First-principles data

Compound, Symmetry, Method, B0 [GPa]
HgZn3S3Te, P3m1, PET-MAD-S 1.6 (machine-learned potential), 61
DySBr, "Pmmn, no. 59", r2SCAN+rVV10, 27
Sc4CoZn3, "P4/mmm, no. 123", r²SCAN, 86
FeGeO3(OH), "Cc, no. 9", r²SCAN, 176
Ba3Bi2MgO9, "P-3m1, no. 164", r²SCAN, 116
Ba2InGa2As4, "C2/m, no. 12", r2SCAN+rVV10, 48
Sc6Ni16Ge7, Fm-3m, r²SCAN, 162
YMn7Co16Al8, "Fm-3m, no. 225", r²SCAN, 163
CrNb3S6, "P6322, no. 182", r²SCAN, 90
La2CoGa, "P21/m, no. 11", r²SCAN, 44
Ba3Al10GeO20, "C2/m, no. 12", r²SCAN, 136
Cs2V2O6·H2O, "Pbcm, no. 57", r²SCAN, 23
AgInSiS4, "I-4, no. 82", r²SCAN, 38
YRhIrGa2, "I-4m2, no. 119", r²SCAN, 140
LuNiAl4, Cmcm, r²SCAN, 105
Cu2AuAl, I-4m2, r²SCAN, 155
BaMg8Zn4, "I4/mmm, no. 139", r²SCAN, 44
Zr3TaSe8, "R-3m, no. 166", r2SCAN+rVV10, 37
Ti2Ni3Si, "P63/mmc, no. 194", r²SCAN, 198
TiNbAs2, "P-3m1, no. 164", r²SCAN, 136
thorium hexaboride, "Pm-3m, no. 221", r²SCAN, 204
C6H16CoN10O8, "P-1, no. 2", r2SCAN+rVV10, 28
TiNbN2, "Pmmn, no. 59", r²SCAN, 309
GdZnGe, "P63/mmc, no. 194", r²SCAN, 83